First-principles data

formula, symmetry, functional, result
AgFe3Se5, Pc, r2SCAN, volume of the unit cell 460.3 Å³; number of atoms in the cell 18
tetragonal Li4CaMg8, I4/mmm, r2SCAN+rVV10, unit cell volume (26 atoms) 589.9 Å³
rhombohedral LiSbTe2, R-3m, PET-OMAD-S (machine-learned potential), volume of the unit cell (hexagonal axes) 327.7 Å³; number of atoms in the cell 12
Mg2LaPt9, R-3m, PET-OMat-S (machine-learned potential), unit-cell volume (hexagonal axes) 656.4 Å³; number of atoms in the cell 36
monoclinic ZrTi3Co4Ge4, Pm, PET-OMat-S (machine-learned potential), unit cell volume 172.1 Å³; number of formula units Z 1
rock-salt ThC, Fm-3m, PBE, unit cell volume 153.0 Å³; number of formula units Z 4; volume per atom 19.13 Å³
ZnSiSb2, P3m1, PET-OMat-S (machine-learned potential), unit cell volume (Z = 1) 114.9 Å³; volume per atom 28.73 Å³
monoclinic Ac4CuO7, C2/m, r2SCAN+U, volume of the conventional unit cell (24 atoms) 403.0 Å³; volume per atom 16.79 Å³
Ag3TeS4, I-42m, r2SCAN+rVV10, volume of the unit cell (Z = 2) 387.4 Å³; volume per atom 24.21 Å³
tetragonal Ru2Ge3, -, r2SCAN, unit cell volume (Z = 4) 305.2 Å³
alpha-ZrSi, Pnma, PBEsol, volume of the unit cell 138.5 Å³; number of formula units Z 4
B2 CoAl, Pm-3m, RPBE, cell volume V 23.85 Å³; number of formula units Z 1